Simulation summary

formula  space group  functional  result
KTi8O16  P-1  r²SCAN+U  formation energy relative to the convex hull 11 meV/atom; total DOS at the Fermi energy 0.12 per eV per atom; γ_band 7.2 mJ/(mol K²); density ρ 3.65 g/cm³
Pt7Zn12  Pbam  r2SCAN  formation energy relative to the convex hull 1 meV/atom; crystal binding energy relative to isolated atoms 3.56 eV per atom; total DOS at the Fermi energy 0.23 per eV per atom; γ_band 10.5 mJ/(mol K²); density ρ 12.85 g/cm³; formation energy per atom including spin-orbit coupling -0.517 eV per atom
La6Pd13Cd4  Im-3m  r2SCAN  formation energy relative to the convex hull 0.0 meV/atom; crystal binding energy relative to isolated atoms 4.32 eV per atom; total DOS at the Fermi energy 0.32 per eV per atom; γ_band 17.5 mJ/(mol K²); density ρ 9.14 g/cm³
BaCaPtAl  R3m  r²SCAN+rVV10  formation energy relative to the convex hull 106 meV/atom; crystal binding energy relative to isolated atoms 4.22 eV per atom; total DOS at the Fermi energy 0.75 per eV per atom; γ_band 7.08 mJ/(mol K²); density ρ 5.07 g/cm³; formation energy per atom including spin-orbit coupling -0.637 eV per atom
Ba3Au2Si4  C2/m  r2SCAN  formation energy relative to the convex hull 43 meV/atom; crystal binding energy relative to isolated atoms 4.15 eV per atom; total DOS at the Fermi energy 0.63 per eV per atom; γ_band 13.41 mJ/(mol K²); density ρ 6.34 g/cm³; formation energy per atom including spin-orbit coupling -0.648 eV per atom
Ca2Au2Ga  Immm  r2SCAN  formation energy relative to the convex hull 70 meV/atom; crystal binding energy relative to isolated atoms 3.51 eV per atom; total DOS at the Fermi energy 0.46 per eV per atom; γ_band 5.40 mJ/(mol K²); density ρ 7.83 g/cm³; formation energy per atom including spin-orbit coupling -0.747 eV per atom
FeCo6Pt  C2/m  r2SCAN  formation energy relative to the convex hull 91 meV/atom; crystal binding energy relative to isolated atoms 4.86 eV per atom; total DOS at the Fermi energy 0.81 per eV per atom; γ_band 15.20 mJ/(mol K²); density ρ 10.79 g/cm³; formation energy per atom including spin-orbit coupling -0.021 eV per atom
V4WPt5  P4/mmm  r2SCAN  formation energy relative to the convex hull 47 meV/atom; crystal binding energy relative to isolated atoms 6.05 eV per atom; total DOS at the Fermi energy 0.76 per eV per atom; γ_band 17.9 mJ/(mol K²); density ρ 15.61 g/cm³; formation energy per atom including spin-orbit coupling -0.541 eV per atom
YPtZn2  Cmcm  r2SCAN  formation energy relative to the convex hull 33 meV/atom; crystal binding energy relative to isolated atoms 3.97 eV per atom; total DOS at the Fermi energy 0.54 per eV per atom; γ_band 5.08 mJ/(mol K²); density ρ 9.48 g/cm³; formation energy per atom including spin-orbit coupling -0.773 eV per atom
Y3SnSe6  Cmc21  r²SCAN+rVV10  formation energy relative to the convex hull 70 meV/atom; crystal binding energy relative to isolated atoms 4.96 eV per atom; total DOS at the Fermi energy 0.16 per eV per atom; γ_band 3.7 mJ/(mol K²); density ρ 5.39 g/cm³; formation energy per atom including spin-orbit coupling -1.686 eV per atom
LiAg2Ge  Fm-3m  r2SCAN  formation energy relative to the convex hull 48 meV/atom; crystal binding energy relative to isolated atoms 2.91 eV per atom; total DOS at the Fermi energy 0.24 per eV per atom; γ_band 2.28 mJ/(mol K²); density ρ 7.62 g/cm³
antiperovskite MgCo3C  -  r2SCAN  formation energy relative to the convex hull 53 meV/atom; crystal binding energy relative to isolated atoms 4.65 eV per atom; total DOS at the Fermi energy 0.38 per eV per atom; γ_band 4.50 mJ/(mol K²); density ρ 6.62 g/cm³